First-principles data

According to r2SCAN+U, the cesium manganese niobium chloride Cs₂MnNb₆Cl₁₈ in R3̄, rhombohedral has a site moments (Mn) of 4.56 μB.
According to DFT (r2SCAN), Y₃Ni₈Pt intermetallic in R3m, rhombohedral has a site moments (Pt) of 0.05 μB.